{"formula": "orthorhombic Sr2NiO3", "sg": "Immm", "xc": "r2SCAN+rVV10", "total magnetic moment per formula unit [μB]": 0.00}
{"formula": "CoAg6Cu5", "sg": "Immm", "xc": "r2SCAN", "remark": "another spin order may be lower", "total magnetic moment per formula unit [Bohr magnetons]": 1.94}
{"formula": "monoclinic MgFeSi2O6", "sg": "C2/c", "xc": "r2SCAN+U", "magnetic moment [μB/formula unit]": 0.00}
{"formula": "tetragonal MnIn2", "sg": "P4/mmm", "xc": "v2-sregTM", "remark": "other calculations of this phase find no net moment", "magnetic moment per formula unit [μB]": 3.03}
{"formula": "triclinic Ga7RuSi8O28", "sg": "P1", "xc": "r2SCAN", "total spin moment [μB per formula unit]": 5.00}
{"formula": "monoclinic MgAsSe3", "sg": "C2/m", "xc": "r2SCAN+rVV10", "net moment per formula unit [μB]": 0.00}
{"formula": "cubic Ni2ZnGa", "sg": "Fm-3m", "xc": "r2SCAN", "total magnetic moment [μB per formula unit]": 0.00}
{"formula": "cubic Co4MnFe3", "sg": "Im-3m", "xc": "PBEsol", "magnetic moment per formula unit [μB]": 18.06}